First-principles data

* Pd2Sb [Cmc21]: HSEsol unit cell volume (Z = 8) 403.8 Å³, volume per atom 16.83 Å³
* monoclinic RhRuCa2O6 [C2/m]: r2SCAN meta-GGA unit cell volume 222.5 Å³, number of atoms in the cell 20
* tetragonal RhFe6Si [P4/mmm]: r2SCAN meta-GGA unit cell volume (8 atoms) 96.64 Å³
* Tm2CdS4 [Fd-3m]: DFT-LDA unit cell volume (Z = 8) 1294 Å³
* trigonal In3Ir2 [P-3m1]: vdW-DF-C09 unit cell volume 97.79 Å³, number of formula units Z 1, volume per atom 19.56 Å³
* rhombohedral ReCa3Na3O8 [R-3m]: r2SCAN meta-GGA unit cell volume (hexagonal axes, 45 atoms) 630.9 Å³
* tetragonal WZrGeSi3 [P4mm]: DFT (PBEsol) unit cell volume 90.42 Å³, number of atoms in the cell 6
* trigonal MgBr2 [P-3m1]: r2SCAN-L unit cell volume 82.05 Å³, number of formula units Z 1
* hexagonal Sn3Ag2Sr [P6/mmm]: MS0 unit cell volume (6 atoms) 155.0 Å³
* monoclinic MoCa3O5 [Cc]: r2SCAN meta-GGA unit cell volume 472.7 Å³, number of atoms in the cell 36
* triclinic MnCu3O5 [P-1]: r2SCAN meta-GGA unit cell volume 182.7 Å³, number of atoms in the cell 18
* Ta2W3Mo2 [R-3m]: HSEsol+SOC unit cell volume (hexagonal axes) 334.3 Å³, number of atoms in the cell 21
* rhombohedral Al3Pd4La [R-3m]: DFT-LDA unit cell volume (hexagonal axes) 406.3 Å³, number of atoms in the cell 24
* hexagonal ordered Cd0.5Zn0.5S [P-6m2]: DFT-LDA unit cell volume 83.68 Å³, number of atoms in the cell 4
* YNiC2 [Amm2]: r2SCAN meta-GGA unit cell volume 96.88 Å³, number of atoms in the cell 8
* monoclinic ordered Sn0.5Ge0.5Se2 [C2]: DFT (PBEsol) unit cell volume 343.3 Å³, number of atoms in the cell 12
* rhombohedral PdSrSb2O6 [R3]: r2SCAN meta-GGA unit cell volume (hexagonal axes) 458.0 Å³, number of atoms in the cell 30
* Sn4As3 [R-3m]: DFT (PBE) unit cell volume (hexagonal axes, Z = 3) 549.1 Å³
* Cs4BaBr6 [R-3c]: DFT (PBEsol) unit cell volume (hexagonal axes, Z = 6) 2714 Å³
* FeAl [Pm-3m]: MEAM (force field) unit cell volume (Z = 1) 24.88 Å³
* Ti3Ir [Fm-3m]: r2SCAN meta-GGA (remark: doubtful: the cells may be in different spin or electronic states, so their differences needn't come from the stated change) unit cell volume 245.7 Å³, number of atoms in the cell 16
* Ca2Ni2O5 [P4/mmm]: PET-OMAD-S (machine-learned potential) unit cell volume 98.67 Å³, number of formula units Z 1, volume per atom 10.96 Å³
* orthorhombic MgGeN2: PET-OMat-S (machine-learned potential) unit cell volume (16 atoms) 193.4 Å³
* β-Sn3N4 [P63/m]: r2SCAN+D3(BJ) unit cell volume (Z = 2) 231.0 Å³, volume per atom 16.50 Å³